Computed values

* TiSiAs (P4/nmm): PBEsol, harmonic, at constant volume harmonic lattice specific heat at 298 K computed with the PBEsol functional 66.0 J/(mol K)
* KSiHS (P2<sub>1</sub>/m): PBEsol, harmonic, at constant volume harmonic lattice specific heat at 298 K computed with the PBEsol functional 74.8 J/(mol K)
* SrIn<sub>3</sub>Ge (I4mm), element: Sr: PBEsol, harmonic, at constant volume harmonic lattice specific heat at 298 K computed with the PBEsol functional 122.0 J/(mol K)
* NbMo<sub>3</sub>Re<sub>3</sub> (P-6m2): PBEsol, harmonic, at constant volume harmonic lattice specific heat at 298 K computed with the PBEsol functional 165.9 J/(mol K)
* sodium tetrafluoroaurate (NaAuF4) (P4/mbm), element: Na: PBEsol, harmonic, at constant volume harmonic lattice specific heat at 298 K computed with the PBEsol functional 129.0 J/(mol K)
* C$_{2}$Fe$_{2}$Tb (I4/mmm, tetragonal): PBEsol, harmonic, at constant volume harmonic lattice specific heat at 298 K computed with the PBEsol functional 95.5 J/(mol K)
* CsCdSb (P-6m2), element: Cs: PBEsol, harmonic, at constant volume harmonic lattice specific heat at 298 K computed with the PBEsol functional 73.5 J/(mol K)
* SrHf(BO<sub>3</sub>)<sub>2</sub> (R-3), element: Sr: PBEsol, harmonic, at constant volume harmonic lattice specific heat at 298 K computed with the PBEsol functional 164 J/(mol K)
* TmRuGe (Pnma): PBEsol, harmonic, at constant volume harmonic lattice specific heat at 298 K computed with the PBEsol functional 71.4 J/(mol K)
* F$_{6}$Li$_{2}$U (P31m, trigonal): PBEsol, harmonic harmonic lattice specific heat at 298 K computed with the PBEsol functional 195.3 J/(mol K)
* ThIr2BeSi (I4mm), element: Ir: PBEsol, harmonic, at constant volume harmonic lattice specific heat at 298 K computed with the PBEsol functional 108.5 J/(mol K)
* ThIrSi<sub>3</sub> (I4mm), element: Ir: PBEsol, harmonic, at constant volume harmonic lattice specific heat at 298 K computed with the PBEsol functional 111.0 J/(mol K)